In₃P₂As (C222, orthorhombic) was studied in r²SCAN+SOC, where its volume per atom equals 26.6 Å³ per atom. Within HSE, Mg3ZnSe4 (P-43m) is found to have a high-frequency relative permittivity of 4.64, an index of refraction of 2.16, a birefringence of 0.000, a normal-incidence reflectivity from ε∞ of 0.134 and an electronic contribution to the polarizability of 26.3 Å³ per formula unit. Within MVS, ordered AgIn₀.₅Ga₀.₅O₂ (P312, trigonal) is found to have a CBM effective mass of 0.34 m_e. GaCrF5 (C2/c) was studied in r²SCAN+U shifted to the HSE06 gap, where its direct absorption edge (α = 1 μm⁻¹) equals 5.39 eV, its theoretical blueshift of the absorption onset from the bandgap equals 1.75 eV, its direct absorption edge (α = 10 μm⁻¹) equals 8.85 eV, its absorption coefficient at 589 nm from direct transitions equals 0.00 per μm and its ideal solar cell efficiency η (thickness L = 0.5 μm, direct absorption) equals 0.1 %.